Calculated properties

Calculations on tetragonal AgCuLa2O2Te2 [P-4m2, no. 115] with r²SCAN yield an ordinary index of refraction no (E ⊥ c) of 2.811 and an index of refraction for c-polarized light of 2.691. With r²SCAN with HSE06 band edges, we obtain for HfO2 with a crystalline HfAlN2 metal gate, interfacial oxygen 2 nm⁻² (remark: a learned potential made the glass; doubtful) a barrier height ΦBp of 4.687 eV. Calculations on the sulfur vacancy (VS) in tetragonal P2S6Zr [P42/m, no. 84] (4j position, fractional coordinates 0.18, 0.84, 0, at the defect's most favourable allowed chemical potentials) with r²SCAN with HSE06 band edges (remark: From another starting structure this defect rearranged the whole cell, so a lower form exists, its energies are upper limits, and its levels may be wrong) yield a formation energy in the +2 charge state with the Fermi level at the valence band maximum of 0.30 eV, a formation energy in the +1 charge state with the Fermi level at the valence band maximum of 0.28 eV, a formation energy in the 0 charge state with the Fermi level at the valence band maximum of 0.68 eV, a formation energy in the -1 charge state with the Fermi level at the valence band maximum of 3.46 eV and a formation energy in the -2 charge state with the Fermi level at the valence band maximum of 6.04 eV. With r²SCAN, we obtain for monoclinic FeNiSi2(100) [P21, no. 4] an E_vac − EF of 4.72 eV. Calculations on rhombohedral BiGeTe3 [R-3, no. 148] with HSE06 yield a magnetic moment of 0.00 μ_B/atom. With r²SCAN+rVV10, we obtain for triclinic C13H15NO3 [P-1, no. 2] a mean Bader atomic volume of carbon of 9.0 Å3, a mean Bader atomic volume of hydrogen of 6.2 Å3, a mean Bader atomic volume of oxygen of 16.2 Å3 and a mean Bader atomic volume of nitrogen of 14.0 Å3. In the lab, NaAgS2O3(H2O) (phase not stated) shows a refractive index of 1.74 (at 589 nm, greatest principal value). With r²SCAN shifted to the HSE06 gap, we obtain for monoclinic NaAgS2O3·H2O [Pc, no. 7] a RI (long-wavelength limit) of 1.80, an electronic part of the relative permittivity (εel) of 3.22, a refractive index n (λ = 589 nm) of 1.84, a static electronic birefringence of 0.040, a birefringence Δn at 589 nm of 0.045 and a Vd of 26. Calculations on tetragonal Ba4In2S5Se2 [P4/mbm, no. 127] with r²SCAN+rVV10 and r²SCAN yield an electron Fröhlich coupling constant of 1.53, a polaronic binding energy of a conduction electron of 42 meV, an electron polaron effective mass of 0.50 m_e and an effective longitudinal optical phonon frequency of 27 meV. Calculations on hexagonal Be2Zr [P6/mmm, no. 191] with r²SCAN yield a mean atomic volume of 13.7 A^3/atom. With PBEsol, we obtain for orthorhombic CuNi2Sr2 [Immm, no. 71] a lowest Γ-point phonon frequency excluding acoustic modes (imaginary reported as negative) of 95.60 cm-1, an electron-phonon coupling constant λ of 0.199 and an electron MFP at 300 K of 12.09 nm. Calculations on monoclinic CCo2SiSnY2 [Cm, no. 8] with HSE06 yield a calculated band gap Eg of 0.00 eV. With r²SCAN, we obtain for triclinic Sr2B5O9(OH)·H2O [P1, no. 1] a wavenumber of the most intense infrared band of 1901 cm-1, an integrated molar absorption coefficient of the strongest IR band of 1864 km/mol, a combined IR intensity of all vibrational modes of 19609 km/mol and a frequency of the highest polar LO mode of 3803 cm-1. With r²SCAN, we obtain for monoclinic AlFO [P21/c, no. 14] a Pugh's ductility index (B/G) of 2.09, a P-wave velocity VP of 7.84 km s⁻¹, a vt of 4.24 km s⁻¹, a Debye sound velocity vD of 4.73 km s⁻¹, a Debye temperature θD of 641 K and a minimum lattice thermal conductivity of 1.9 W m⁻¹ K⁻¹. With r²SCAN+rVV10, we obtain for a cubic Mo(100)/cubic BaTe(100) stack a minimum interfacial distance of 2.90 angstrom and an interfacial dipole energy of 1.03 eV. With HSE06, we obtain for cubic AlCu4Sc [F-43m, no. 216] an enthalpy of formation of -0.30 eV atom⁻¹. Calculations on rhombohedral ordered In0.75Ga0.25P0.25As0.75 [R3m, no. 160] with MS1 yield an enthalpy of formation of -0.24 eV atom⁻¹.